- wurtzite-derived beryllium silicon nitride: strained cells' levels (r²SCAN, without spin-orbit coupling) deformation potential constant for holes 3.0 eV
- monoclinic C16H14K2N6O5 [C2, monoclinic]: r²SCAN+rVV10 and r²SCAN C11 29.2 GPa, C12 11.2 GPa, C13 10.1 GPa, C22 24.9 GPa, C23 16.1 GPa, C33 19.4 GPa
- triclinic SrB4O6F2 [P-1, triclinic], electrons in the conduction band: r²SCAN + SOC Seebeck coefficient at 900 K and a carrier concentration of 1e+18 cm⁻³ -582 μV K⁻¹, Seebeck coefficient at 900 K and a carrier concentration of 1e+19 cm⁻³ -385 μV K⁻¹, Seebeck coefficient at 900 K and a carrier concentration of 1e+20 cm⁻³ -197 μV K⁻¹, Seebeck coefficient at 900 K and a carrier concentration of 1e+21 cm⁻³ -57 μV K⁻¹
- hexagonal Hf6MnBi2 [P-62m, hexagonal]: r2SCAN ΔE vs. competing phases 36 meV atom⁻¹, DOS at the Fermi level 0.39 per eV per atom
- rock salt terbium monosulfide: r2SCAN bulk modulus B 104 GPa
- hexagonal GaAl2N3 [P6_3mc, hexagonal]: r2SCAN lowest zone-center optical phonon frequency (negative if imaginary) 92.79 cm-1, average lattice thermal conductivity at room temperature 162.6 W/(m K), in-plane (⊥ c) lattice thermal conductivity at room temperature 195.2 W/(m K), κ_ph ∥ c at room temperature 97.56 W/(m K), direction-averaged lattice contribution to the thermal conductivity at room temperature with every element isotopically pure 170.7 W/(m K)
- Sc4NiRu2Sn [R-3m]: r2SCAN (remark: metallic, and in good metals electrons carry most of the heat) Pugh's ratio B/G 2.74, longitudinal wave velocity 5.24 km/s, transverse elastic wave velocity v_t 2.59 km/s, Debye-averaged speed of sound 2.91 km/s, θ_Debye 334 K, κ_ph,min 0.86 W/(m K)
- monoclinic PbNb(PO4)2 [C2/m, monoclinic]: r2SCAN principal EFG component V_zz at the Pb site -15.6 ×10²¹ V/m², asymmetry parameter of the electric field gradient at Pb 0.74, principal EFG component V_zz at the Nb site -8.45 ×10²¹ V/m², asymmetry parameter of the electric field gradient at Nb 0.60, abs(C_Q) for Nb 65.4 MHz, position of the highest-frequency peak in the niobium NQR spectrum 10.6 MHz
- tetragonal MoO(PO4) [P4/n, tetragonal]: r²SCAN+U+rVV10 per cent change in a-axis length for a unit-cell volume change of 1 per cent 0.14, linear strain along c (%) per 1% increase in volume 0.71
- cubic NaSrHfBiO6 [F-43m, cubic]: MACE-MPA-0 (machine-learned potential) average volume per atom 14.4 A^3/atom
- tetragonal Sr2Rh3ZnSn4 [P-4m2, tetragonal]: r2SCAN plasma frequency 4.24 eV, √⟨v_F²⟩ 4.95 ×10⁵ m/s, resistivity–mean free path product (ρλ) 14.5 ×10⁻¹⁶ Ω m², min. plasma freq. 2.96 eV, ħω_p (max) 4.76 eV, ρλ product along the best axis 11.7 ×10⁻¹⁶ Ω m²
- orthorhombic Cu2SiSe3 [Imm2, orthorhombic]: PET-OMat-S (machine-learned potential) lowest zone-center optical phonon frequency (negative if imaginary) 56.02 cm-1
- CaCoIn5 [P4/mmm]: the RPA on formation and cohesion (on r²SCAN's orbitals) cohesive energy in the random-phase approximation 2.78 eV/atom
- In0.25Al0.625Ga0.125As–InxAl1−xAs (x = 0.75) heterointerface, strained to InP (001): HSE06 + SOC conduction band lineup (In0.75Al0.25As measured from In0.25Al0.625Ga0.125As) -0.521 eV, valence band lineup (In0.25Al0.625Ga0.125As measured from In0.75Al0.25As) -0.177 eV, theoretical bandgap of In0.25Al0.625Ga0.125As 1.577 eV, theoretical bandgap of In0.75Al0.25As 0.878 eV
- monoclinic Li4AlRuO6 [C2, monoclinic]: r2SCAN splitting between the top valence band and the next same-spin band 0.11 eV
- rhombohedral Mg2Ni3In [R-3m, rhombohedral]: LDA formation enthalpy -0.19 eV/atom
- SiO2 [I-42d], C on O's site: r²SCAN with HSE06 band edges free-to-bound emission linewidth at room temperature (hole capture in charge state -1) 0.82 eV
- P63mc ZnO(10-10) on P3121 Se(10-10), fit 2: r²SCAN+rVV10 work per unit area to separate the interface into two free surfaces 0.444 J m⁻², closest atomic contact across the interface 2.54 angstrom, interface dipole potential step ΔV 0.301 eV
- orthorhombic Y7Zn3 [Amm2, orthorhombic]: r2SCAN C11 84.7 GPa, C12 30.8 GPa, C13 24.8 GPa, C22 79.3 GPa, C23 38.5 GPa, C33 78.6 GPa
- tetragonal TiV2Re3 [P4/mmm, tetragonal]: r2SCAN average partial charge on titanium by Bader partitioning 1.37 e, average partial charge on vanadium by Bader partitioning 1.05 e, average partial charge on rhenium by Bader partitioning -1.16 e
- zinc blende indium nitride: r²SCAN+rVV10 shear modulus 54 GPa, tensile modulus 143 GPa
- orthorhombic WRh2Pd [Pmmn, orthorhombic]: r2SCAN wavelength of the reflectance dip 700 nm, reflectance at the dip 58 %
- (010)-oriented triclinic Ag2CuAsO4 surface [P1, triclinic], terminated by half a plane of Ag over AgO and, on the other side, terminated by half a plane of Ag over CuO: r2SCAN avg. surface energy γ_s 0.51 J m⁻², mean tensile surface stress τ (in-plane average) -0.8 N/m
- tetragonal barium tantalum oxynitride [P4/mmm, tetragonal]: r²SCAN + SOC (remark: The undoped crystal's own electrons and holes change the coefficient by 10 μV/K or more up to 10¹⁹ per cm³ at 900 K, and the second set's often at heavier doping and lower temperature too. Those values hang on the gap, and on giving electrons and holes the same relaxation time. r2SCAN usually makes a gap too narrow. HSE06 gives these bands a gap of 1.43 eV) undoped electrical conductivity over relaxation time along the a axis at room temperature 4e-06 ×10¹⁸ per Ω m s, undoped electrical conductivity over relaxation time along the a axis at 600 K 0.0065 ×10¹⁸ per Ω m s, undoped electrical conductivity over relaxation time along the a axis at 900 K 0.12 ×10¹⁸ per Ω m s, conductivity-to-relaxation-time ratio (undoped, c direction, 300 K) 7.4e-06 ×10¹⁸ per Ω m s, conductivity-to-relaxation-time ratio (undoped, c direction, 600 K) 0.012 ×10¹⁸ per Ω m s, conductivity-to-relaxation-time ratio (undoped, c direction, 900 K) 0.22 ×10¹⁸ per Ω m s
- cubic ScRh6Ir [Fm-3m, cubic]: r2SCAN lightness (L*) 91, a* value -2, colour coordinate b* 7, C*_ab 7
- tetragonal ordered AlP0.4As0.6 [I-4m2, tetragonal], +2% biaxial strain in the (110) plane, other dimensions held: PBEsol lowest zone-center optical phonon frequency (negative if imaginary) 75.50 cm-1, direction-averaged optical dielectric constant 9.195, n_∞ (orientational average) 3.032
- tetragonal BeGa2S4 [I-4, tetragonal]: r²SCAN shifted to the HSE06 gap direct absorption onset at α = 1 μm⁻¹ 3.92 eV, theoretical absorption onset relative to the band gap 0.04 eV, direct absorption onset at α = 10 μm⁻¹ 4.50 eV, direct contribution to the absorption coefficient at 589 nm 0.00 per μm, ideal solar conversion efficiency of a 0.5 micron thick PV cell without phonon-assisted absorption 0.1 %
- cubic ordered ZnSe0.875S0.125 [F-43m, cubic], Li incorporated on the Zn sublattice, site 16e at 0.62 0.62 0.62: r²SCAN with HSE06 band edges (-1/0) level relative to the valence band maximum 0.12 eV, (-1/0) level's depth below the conduction band minimum 2.35 eV
- triclinic C10H4O4Pb [P-1, triclinic]: r²SCAN+rVV10 electron effective mass at 8° from [1−11] 2.6 m₀, electron effective mass at 27° from [10−1] 6.5 m₀, electron effective mass at 14° from [011] 13 m₀
- BaSr3Pt [Cmc21]: r²SCAN+rVV10 average partial charge on barium by Bader partitioning 0.64 e, average partial charge on strontium by Bader partitioning 0.65 e, average partial charge on platinum by Bader partitioning -2.59 e
- RbCu2RhCl8 [P-3]: r²SCAN+rVV10 shifted to the HSE06 gap theoretical absorption onset relative to the band gap 0.01 eV, direct absorption onset at α = 10 μm⁻¹ 1.88 eV, direct contribution to the absorption coefficient at 589 nm 38 per μm, ideal solar conversion efficiency of a 0.5 micron thick PV cell without phonon-assisted absorption 25.5 %
- hexagonal Nb4B2SnTe [P-6m2, hexagonal], +2.4% uniaxial strain along [11-20]: r2SCAN average volume per atom 16.9 A^3/atom